With r2SCAN, we obtain for RaCoO3 [C2/m, monoclinic] a ρ of 8.31 g/cm³, a decomposition energy (negative if stable) of 81 meV/atom and a cohesive energy of the solid of 4.85 eV per atom.
Calculations on YWB4 [Pbam] with r2SCAN yield a ρ of 8.25 g/cm³, a decomposition energy (negative if stable) of -45 meV/atom and a cohesive energy of the solid of 6.77 eV per atom.
With r2SCAN, we obtain for C15 CaNi2 [Fd-3m] a ρ of 5.80 g/cm³, a decomposition energy (negative if stable) of -4 meV/atom, a cohesive energy of the solid of 3.92 eV per atom and a density of states at the Fermi level of 0.74 per eV per atom.
With r2SCAN+rVV10, we obtain for non-crystalline GeO2-Ta2O5 (25 mol% Ta2O5, balance GeO2) (remark: a learned potential made the glass) a mass density of 5.355 g/cm³, a tensile modulus of 70.483 GPa, an average cation CN of 4.768, a mean bond length ⟨d⟩ of 1.849 Å and a formation energy relative to the pure elements of -2.268 eV per atom.
With r2SCAN, we obtain for MgBeSi2As4 [I-4, tetragonal] a ρ of 3.82 g/cm³, a decomposition energy (negative if stable) of 47 meV/atom and a cohesive energy of the solid of 3.60 eV per atom.
Calculations on TaS2 [R3m, rhombohedral] with rev-vdW-DF2 yield a ρ of 7.10 g/cm³, a decomposition energy (negative if stable) of 9 meV/atom and a density of states at the Fermi level of 0.53 per eV per atom. When TaS2 (hexagonal, P63/mmc) is measured, the density is 6.86 g/cm³.
With r2SCAN+rVV10, we obtain for Cd3SiO5 [P4/nmm, tetragonal] a ρ of 6.42 g/cm³, a decomposition energy (negative if stable) of 4 meV/atom and a cohesive energy of the solid of 4.50 eV per atom.
Calculations on Sc2B3C2 [Cmmm, orthorhombic] with r2SCAN yield a ρ of 3.34 g/cm³, a decomposition energy (negative if stable) of 47 meV/atom and a density of states at the Fermi level of 0.28 per eV per atom.
With r2SCAN+rVV10, we obtain for La2Mg7 [R-3m] a ρ of 3.08 g/cm³, a decomposition energy (negative if stable) of 43 meV/atom, a cohesive energy of the solid of 2.45 eV per atom and a density of states at the Fermi level of 0.73 per eV per atom.
With r2SCAN, we obtain for SrGaO [P21/m, monoclinic] a ρ of 5.46 g/cm³, a decomposition energy (negative if stable) of 71 meV/atom, a cohesive energy of the solid of 4.42 eV per atom and a density of states at the Fermi level of 0.13 per eV per atom.
With r2SCAN, we obtain for YZrO2N [Pna21, orthorhombic] a ρ of 5.75 g/cm³, a decomposition energy (negative if stable) of 91 meV/atom and a cohesive energy of the solid of 7.13 eV per atom.
With vdW-DF-cx, we obtain for Pb3O2(OH)2 [R3c, rhombohedral] a ρ of 7.25 g/cm³ and a decomposition energy (negative if stable) of 15 meV/atom. As measured, Pb3O2(OH)2 (P-421c) has a density of 7.41 g/cm³.
With r2SCAN, we obtain for PtSnO4 [Pmc21] a ρ of 8.52 g/cm³, a decomposition energy (negative if stable) of 67 meV/atom and a cohesive energy of the solid of 4.56 eV per atom.
Calculations on FePtBi6 [C2/m, monoclinic] with r2SCAN yield a ρ of 11.10 g/cm³, a nearest-neighbor distance averaged over all atoms of 2.660 Å, an a of 13.65 Å, a lattice parameter b of 9.639 Å, a lattice parameter c of 9.659 Å and a β (conventional cell) of 134.9 degrees.
With r2SCAN, we obtain for CuGaO2 [I-42d, tetragonal] a ρ of 5.806 g/cm³, a nearest-neighbor distance averaged over all atoms of 1.922 Å, an a of 4.655 Å, a lattice parameter c of 8.727 Å and a minimum nearest-neighbour distance for Cu of 2.100 Å. Experimentally, CuGaO2 (R-3m) has a density of 6.034 g/cm³ (X-ray).
Calculations on Zr3Se5 [Cc] with r2SCAN+rVV10 yield a ρ of 5.76 g/cm³, a decomposition energy (negative if stable) of 0 meV/atom, a cohesive energy of the solid of 5.52 eV per atom and a density of states at the Fermi level of 0.46 per eV per atom.